Simulation summary

When Y3Pt7Cu2 (space group R-3m, rhombohedral) is calculated with r²SCAN, the resistivity times mean free path along worst axis is 19.4 ×10⁻¹⁶ Ω m².
We ran r²SCAN on CaZn2In2 (space group I4/mmm, tetragonal) and found that its resistivity times mean free path along worst axis is 13.4 ×10⁻¹⁶ Ω m².
When Sc2PTe2 (space group R-3m, rhombohedral) is calculated with r²SCAN+rVV10, the resistivity times mean free path along worst axis is 79.6 ×10⁻¹⁶ Ω m².
We ran r²SCAN on MgHf2In5 (space group Pbam, orthorhombic) and found that its resistivity times mean free path along worst axis is 19.3 ×10⁻¹⁶ Ω m².
We ran r²SCAN on TiIrGa5 (space group P4/mmm, tetragonal) and found that its resistivity times mean free path along worst axis is 21.2 ×10⁻¹⁶ Ω m².
We ran r²SCAN on Ni2AuSe3 (space group P-3m1, trigonal) and found that its resistivity times mean free path along worst axis is 57.7 ×10⁻¹⁶ Ω m².
We ran r²SCAN on BaSr6Mg6 (space group Immm, orthorhombic) and found that its resistivity times mean free path along worst axis is 25.4 ×10⁻¹⁶ Ω m².
When Li2TiOsO6 (space group R3, rhombohedral) is calculated with r²SCAN, the resistivity times mean free path along worst axis is 52.4 ×10⁻¹⁶ Ω m².
We ran r²SCAN on Ni8Sn2Ge (space group Immm) and found that its resistivity times mean free path along worst axis is 17.2 ×10⁻¹⁶ Ω m².
When La2Pt4AgGe3 (space group P-4m2, tetragonal) is calculated with r²SCAN, the resistivity times mean free path along worst axis is 33.5 ×10⁻¹⁶ Ω m².
When Sc5Sn2Si2 (space group Cmce, orthorhombic) is calculated with r²SCAN, the resistivity times mean free path along worst axis is 65.4 ×10⁻¹⁶ Ω m².
We ran r²SCAN on MnFeIr4Ga2 (space group P4/mmm, tetragonal) and found that its resistivity times mean free path along worst axis is 26.8 ×10⁻¹⁶ Ω m² and its spin polarisation of current is 91 %.
We ran r²SCAN on Y2ScAl2 (space group Immm, orthorhombic) and found that its resistivity times mean free path along worst axis is 47.0 ×10⁻¹⁶ Ω m² and its spin polarisation of current is 55 %.
When SrAu9Sn2 (space group R-3m, rhombohedral) is calculated with r²SCAN, the resistivity times mean free path along worst axis is 22.8 ×10⁻¹⁶ Ω m².
We ran r²SCAN on HoCo4B4 (space group P4_2/nmc, tetragonal) and found that its resistivity times mean free path along worst axis is 49.8 ×10⁻¹⁶ Ω m².
We ran r²SCAN on PdPt2B (space group Cmcm, orthorhombic) and found that its resistivity times mean free path along worst axis is 13.9 ×10⁻¹⁶ Ω m².
When Cu6Au5Zn (space group Immm, orthorhombic) is calculated with r²SCAN, the resistivity times mean free path along worst axis is 9.76 ×10⁻¹⁶ Ω m².
When VRhIr2 (space group Amm2, orthorhombic) is calculated with r²SCAN, the resistivity times mean free path along worst axis is 13.9 ×10⁻¹⁶ Ω m².
When NbMnAs2 (space group Pnma, orthorhombic) is calculated with r²SCAN, the resistivity times mean free path along worst axis is 155 ×10⁻¹⁶ Ω m².
When Pt2CuGe (space group P4/mmm) is calculated with r²SCAN, the resistivity times mean free path along worst axis is 16.1 ×10⁻¹⁶ Ω m².
When Pd2Au2In3 (space group Cmmm, orthorhombic) is calculated with r²SCAN, the resistivity times mean free path along worst axis is 14.5 ×10⁻¹⁶ Ω m².
We ran r²SCAN on Y2FeB10 (space group Pbam, orthorhombic) and found that its resistivity times mean free path along worst axis is 63.5 ×10⁻¹⁶ Ω m².
We ran r²SCAN on AgZn14Ga (space group Amm2, orthorhombic) and found that its resistivity times mean free path along worst axis is 12.6 ×10⁻¹⁶ Ω m².
We ran r²SCAN on BaAu2Zn2 (space group P4/nmm, tetragonal) and found that its resistivity times mean free path along worst axis is 25.1 ×10⁻¹⁶ Ω m².
We ran r²SCAN on ScNi2Al5 (space group Immm, orthorhombic) and found that its resistivity times mean free path along worst axis is 15.2 ×10⁻¹⁶ Ω m².
When Cu4TeS3 (space group Pmn21) is calculated with r²SCAN, the resistivity times mean free path along worst axis is 20.2 ×10⁻¹⁶ Ω m².
We ran r²SCAN on HfZrAg4 (space group P4/mmm, tetragonal) and found that its resistivity times mean free path along worst axis is 39.1 ×10⁻¹⁶ Ω m² and its spin polarisation of current is 12 %.
When Pd15PtCu4 (space group P4/mmm, tetragonal) is calculated with r²SCAN, the resistivity times mean free path along worst axis is 10.2 ×10⁻¹⁶ Ω m² and the spin polarisation of current is 21 %.
We ran r²SCAN on LaPt3Si (space group I4mm) and found that its resistivity times mean free path along worst axis is 19.2 ×10⁻¹⁶ Ω m².
When MgFeRh2C (space group P4/mmm, tetragonal) is calculated with r²SCAN, the resistivity times mean free path along worst axis is 24.7 ×10⁻¹⁶ Ω m².
We ran r²SCAN on Cu8ZnIn3 (space group R3m, rhombohedral) and found that its resistivity times mean free path along worst axis is 10.1 ×10⁻¹⁶ Ω m².
When La2Pt3AuAl4 (space group P-4m2, tetragonal) is calculated with r²SCAN, the resistivity times mean free path along worst axis is 26.8 ×10⁻¹⁶ Ω m².